PBEsol gives YInGa2Al2P6 in Cm, no. 8 a conventional cell volume (24 atoms) of 542.5 Å³.

PET-OMAD-S (machine-learned potential) gives Hg4SSeTe2 in Amm2, no. 38 a volume of the unit cell of 491.8 Å³, a number of formula units Z of 2 and a volume per atom of 30.74 Å³.

PBEsol gives IrRh2Co5 in C2221, no. 20 a conventional cell volume (32 atoms) of 374.0 Å³.

PBE predicts that xenotime YPO4 in I41/amd has a cell volume V (24 atoms) of 294.6 Å³ and a volume per atom of 12.28 Å³.

LDA predicts that AlB2 in P6/mmm, no. 191 has a unit-cell volume (Z = 1) of 24.72 Å³.

LDA gives PNbO4 in Cmmm, no. 65 a unit-cell volume of 111.6 Å³ and a number of formula units Z of 2.

PET-OMAD-S (machine-learned potential) gives Y3SnSb4 in Pm-3m, no. 221 a unit cell volume (Z = 1) of 232.8 Å³ and a volume per atom of 29.10 Å³.

r2SCAN gives Ba2Cd3AgGe4 in C222 a conventional cell volume (Z = 2) of 490.1 Å³.

r2SCAN predicts that La7Zn3N2 in Cmmm, no. 65 has a volume of the conventional unit cell (24 atoms) of 623.3 Å³ and a volume per atom of 25.97 Å³.

r2SCAN+D3(BJ) predicts that C6H6ClNO in P21, no. 4 has a conventional cell volume (30 atoms) of 302.1 Å³.

r2SCAN+rVV10 predicts that CuInTeS in Cc, no. 9 has a unit cell volume (16 atoms) of 400.0 Å³.

r2SCAN+D3(BJ) gives LiAsI4 in C2/m, no. 12 a cell volume V of 400.8 Å³, a number of formula units Z of 2 and a volume per atom of 33.40 Å³.